Simulation summary

Crystal & Symmetry & Case & Theory & Average relative linewidth ⟨Γ/ω⟩ at room temperature from the r2SCAN phonon Boltzmann equation [%] \\
\hline
As2Te2Se & R-3m & temperature: 300 & Boltzmann equation in r²SCAN+rVV10 & 11.23 \\